Task: estimate the r2SCAN+rVV10 result for CsS₂V in Immm.
Answer: net moment per formula unit 0.00 μB

Task: estimate the PBEsol result for Zr3VN4 in Cmmm (remark: another spin order may be lower).
Answer: net moment per formula unit 0.96 μB